Simulation summary

## amorphous Ga16Se84
r2SCAN+rVV10 results
remark: a learned potential made the glass
ρ: 4.441 g cm⁻³
E-modulus: 16.631 GPa
average coordination number: 2.452
avg. bond length: 2.397 Å
energy of formation: -0.174 eV atom⁻¹

## Nb2MnSr3O9 [No. 164]
r2SCAN+U results
mass density: 5.40 g cm⁻³

## Co56Fe30Hf14 glass
r2SCAN meta-GGA results
remark: a learned potential made the glass
ρ: 9.836 g cm⁻³
average coordination number: 12.615
avg. bond length: 2.620 Å
energy of formation: -0.026 eV atom⁻¹

## Co2LaB2C [No. 139]
r2SCAN+rVV10 results
mass density: 6.90 g cm⁻³
E_coh: 6.05 eV atom⁻¹
total DOS at the Fermi energy: 0.359 per eV per atom

## Sr2FeO3Br [P4/nmm]
r2SCAN+U+rVV10 results
mass density: 5.10 g cm⁻³
signed distance to the hull of all other phases (positive above): -24 meV per atom

## Ta7Ba8O24 [No. 156]
r2SCAN meta-GGA results
mass density: 8.10 g cm⁻³
signed distance to the hull of all other phases (positive above): 46 meV per atom
E_coh: 6.81 eV atom⁻¹
total DOS at the Fermi energy: 0.12 per eV per atom

## Ga3Pr5 [No. 130]
r2SCAN meta-GGA results
mass density: 6.54 g cm⁻³

## Ta3Hf4Sc2 [No. 193]
GGA-PBEsol results
mass density: 12.26 g cm⁻³
signed distance to the hull of all other phases (positive above): 121 meV per atom
total DOS at the Fermi energy: 0.58 per eV per atom